{"compound": "triclinic CaBeP2Te3Se3", "space_group": "P1, No. 1", "method": "PET-MAD-S 1.6+D3(BJ) (machine-learned potential)", "polycrystalline shear modulus in the Voigt-Reuss-Hill approximation [GPa]": 11.58, "Young's modulus (Voigt–Reuss–Hill average) [GPa]": 28.84, "ν_VRH": 0.245}
{"compound": "tetragonal CoNiAg", "space_group": "I4mm, No. 107", "method": "MACE-MPA-0 (machine-learned potential)", "polycrystalline shear modulus in the Voigt-Reuss-Hill approximation [GPa]": 55.08, "Young's modulus (Voigt–Reuss–Hill average) [GPa]": 145.4, "ν_VRH": 0.320, "longitudinal sound speed in the polycrystalline material [km s⁻¹]": 4.720, "shear sound speed (polycrystalline) [km s⁻¹]": 2.429, "ΘD (elastic) [K]": 341.2}
{"compound": "Fe2GaSi", "space_group": "P4/mmm", "method": "MACE-MPA-0 (machine-learned potential)", "polycrystalline shear modulus in the Voigt-Reuss-Hill approximation [GPa]": 96.96, "Young's modulus (Voigt–Reuss–Hill average) [GPa]": 248.7, "single-crystal elastic constant C11 [GPa]": 318.0, "single-crystal elastic constant C12 [GPa]": 142.7, "single-crystal elastic constant C13 [GPa]": 143.9, "single-crystal elastic constant C33 [GPa]": 235.8}
{"compound": "cubic KVN2", "space_group": "Fd-3m, No. 227", "method": "GGA-PBEsol", "polycrystalline shear modulus in the Voigt-Reuss-Hill approximation [GPa]": 31.13, "Young's modulus (Voigt–Reuss–Hill average) [GPa]": 85.32, "single-crystal elastic constant C11 [GPa]": 132.7, "single-crystal elastic constant C12 [GPa]": 98.09, "single-crystal elastic constant C44 [GPa]": 46.12}
{"compound": "Lu4N2TeSSe", "space_group": "Cm", "method": "PET-MAD-S 1.6 (machine-learned potential)", "polycrystalline shear modulus in the Voigt-Reuss-Hill approximation [GPa]": 41.90, "Young's modulus (Voigt–Reuss–Hill average) [GPa]": 104.6, "max. Γ phonon freq. (computed cell) [1/cm]": 666.4, "ν_VRH": 0.248, "longitudinal sound speed in the polycrystalline material [km s⁻¹]": 3.896, "shear sound speed (polycrystalline) [km s⁻¹]": 2.254}
{"compound": "monoclinic GdYO4", "space_group": "Cm, No. 8", "method": "MACE-MPA-0 (machine-learned potential)", "polycrystalline shear modulus in the Voigt-Reuss-Hill approximation [GPa]": 48.00, "Young's modulus (Voigt–Reuss–Hill average) [GPa]": 130.0, "ν_VRH": 0.354, "longitudinal sound speed in the polycrystalline material [km s⁻¹]": 5.784, "shear sound speed (polycrystalline) [km s⁻¹]": 2.750, "ΘD (elastic) [K]": 386.6}
{"compound": "monoclinic Ba2SrSTeSe", "space_group": "Pm, No. 6", "method": "SevenNet-0 (machine-learned potential)", "polycrystalline shear modulus in the Voigt-Reuss-Hill approximation [GPa]": 18.52, "Young's modulus (Voigt–Reuss–Hill average) [GPa]": 47.40, "max. Γ phonon freq. (computed cell) [1/cm]": 201.6, "ΔH_mix relative to Ba3STeSe (P2/m) and Sr3STeSe (P2/m) [meV per atom]": 5.790, "ν_VRH": 0.280, "longitudinal sound speed in the polycrystalline material [km s⁻¹]": 3.632}
{"compound": "hexagonal NaCaLuH6", "space_group": "P-6, No. 174", "method": "PET-OMat-S (machine-learned potential)", "polycrystalline shear modulus in the Voigt-Reuss-Hill approximation [GPa]": 38.82, "Young's modulus (Voigt–Reuss–Hill average) [GPa]": 93.02, "single-crystal elastic constant C11 [GPa]": 94.07, "single-crystal elastic constant C12 [GPa]": 26.83, "single-crystal elastic constant C13 [GPa]": 23.03, "single-crystal elastic constant C33 [GPa]": 131.9}
{"compound": "tetragonal NbMn3Pd12", "space_group": "P4/mmm, No. 123", "method": "SevenNet-0 (machine-learned potential)", "polycrystalline shear modulus in the Voigt-Reuss-Hill approximation [GPa]": 39.19, "Young's modulus (Voigt–Reuss–Hill average) [GPa]": 106.2, "single-crystal elastic constant C11 [GPa]": 154.6, "single-crystal elastic constant C12 [GPa]": 111.0, "single-crystal elastic constant C13 [GPa]": 107.1, "single-crystal elastic constant C33 [GPa]": 142.9}
{"compound": "cubic CaLaCuGa", "space_group": "F-43m, No. 216", "method": "PET-OMat-S (machine-learned potential)", "polycrystalline shear modulus in the Voigt-Reuss-Hill approximation [GPa]": 22.44, "Young's modulus (Voigt–Reuss–Hill average) [GPa]": 58.19, "single-crystal elastic constant C11 [GPa]": 68.02, "single-crystal elastic constant C12 [GPa]": 37.42, "single-crystal elastic constant C44 [GPa]": 29.01, "ν_VRH": 0.296}
{"compound": "orthorhombic lithium cyanide (LiCN)", "space_group": "Pmmn, No. 59", "method": "LDA", "polycrystalline shear modulus in the Voigt-Reuss-Hill approximation [GPa]": 25.58, "Young's modulus (Voigt–Reuss–Hill average) [GPa]": 63.13, "ν_VRH": 0.234, "longitudinal sound speed in the polycrystalline material [km s⁻¹]": 6.552, "shear sound speed (polycrystalline) [km s⁻¹]": 3.862}
{"compound": "rhombohedral In2Ga5P7", "space_group": "R3m, No. 160", "method": "PET-OMAD-S (machine-learned potential)", "polycrystalline shear modulus in the Voigt-Reuss-Hill approximation [GPa]": 37.65, "Young's modulus (Voigt–Reuss–Hill average) [GPa]": 96.37, "single-crystal elastic constant C11 [GPa]": 129.2, "single-crystal elastic constant C12 [GPa]": 46.79, "single-crystal elastic constant C13 [GPa]": 39.47, "single-crystal elastic constant C33 [GPa]": 146.8}
{"compound": "monoclinic NaZn2AlSe3S", "space_group": "Cm, No. 8", "method": "MACE-MPA-0 (machine-learned potential)", "polycrystalline shear modulus in the Voigt-Reuss-Hill approximation [GPa]": 16.28, "Young's modulus (Voigt–Reuss–Hill average) [GPa]": 43.65, "max. Γ phonon freq. (computed cell) [1/cm]": 395.1, "ν_VRH": 0.341, "longitudinal sound speed in the polycrystalline material [km s⁻¹]": 4.190, "shear sound speed (polycrystalline) [km s⁻¹]": 2.060}
{"compound": "cubic NbLi7", "space_group": "Fm-3m, No. 225", "method": "GGA-PBEsol", "remark": "doubtful: the cell is unstable against strain in DFT", "polycrystalline shear modulus in the Voigt-Reuss-Hill approximation [GPa]": 9.77, "Young's modulus (Voigt–Reuss–Hill average) [GPa]": 25.65, "single-crystal elastic constant C11 [GPa]": 26.30, "single-crystal elastic constant C12 [GPa]": 21.04, "single-crystal elastic constant C44 [GPa]": 21.56, "ν_VRH": 0.312}
{"compound": "Rh2CoNiAl4", "space_group": "R-3m", "method": "PET-OMat-S (machine-learned potential)", "remark": "doubtful: the cell is unstable against strain in DFT", "polycrystalline shear modulus in the Voigt-Reuss-Hill approximation [GPa]": 38.50, "Young's modulus (Voigt–Reuss–Hill average) [GPa]": 107.6, "single-crystal elastic constant C11 [GPa]": 283.9, "single-crystal elastic constant C12 [GPa]": 137.5, "single-crystal elastic constant C13 [GPa]": 102.7, "single-crystal elastic constant C33 [GPa]": 320.0}
{"compound": "MgTiRuIr", "space_group": "F-43m", "method": "PET-MAD-S 1.6 (machine-learned potential)", "polycrystalline shear modulus in the Voigt-Reuss-Hill approximation [GPa]": 90.04, "Young's modulus (Voigt–Reuss–Hill average) [GPa]": 230.1, "single-crystal elastic constant C11 [GPa]": 310.8, "single-crystal elastic constant C12 [GPa]": 103.5, "single-crystal elastic constant C44 [GPa]": 81.94, "ν_VRH": 0.278}